First-principles data

YBaTe₂ (R-3m, no. 166) by r2SCAN+rVV10 → occupied Te 5p band center relative to the Fermi level -3.97 eV
Nb₃HfIn₃Ba₅O₁₈ (C2/m, no. 12) by r2SCAN meta-GGA → bulk modulus B 161 GPa
TlPHSe₃ (C2/m, no. 12) by r2SCAN+rVV10 → CBM effective mass 0.33 m_e
amorphous Hf60Sr35Sc5 oxide by r2SCAN+rVV10 (remark: a learned potential made the glass) → mass density ρm 7.27 g/cm3
I-42d ZnCN2(110) on Pm-3m PbTiO3(110) by r2SCAN+rVV10 with HSE06 band edges → valence-band edge of ZnCN₂ above that of PbTiO₃ 0.442 eV, conduction-band edge of ZnCN₂ above that of PbTiO₃ 2.65 eV
Np₃RhK₂O₁₂ (P1, no. 1) by r2SCAN+U → volume 17.6 A^3/atom
AuYTe₂ (R3m, no. 160), T = 300 K by r2SCAN+rVV10 → median mean free path Λ of thermal energy carriers 45 nm, v_median of heat-carrying phonons 1.4 km/s, median lifetime of heat-carrying phonons 22 ps
wolframite-type indium orthovanadate (P2/c, no. 13), Hᵢ by HSE06 hybrid DFT → charge-state transition level (+/0) referenced to the VBM 1.94 eV, charge-state transition level (+/0) under the CBM 1.10 eV
CoGd₄I₅ (P-1, no. 2) by r2SCAN+rVV10 → absolute local spin moment on Gd including SOC 7.08 μB, absolute local spin moment on Co including SOC 1.09 μB
NiLaO₃ (R-3c, no. 167) by r2SCAN meta-GGA → oxygen p-band centre (occupied states only) -3.35 eV
Ti₃S (P4₂/n, no. 86) by r2SCAN meta-GGA → shear modulus 78.5 GPa, tensile modulus 200 GPa, transverse contraction ratio 0.28, crystallographic density Dx 4.91 g/cm3, bulk modulus 149 GPa, elastic anisotropy index Aᵁ 0.02
Ac₄RbSb₃S₂ (R3m, no. 160) by r2SCAN+rVV10 → shear modulus 17 GPa, tensile modulus 44 GPa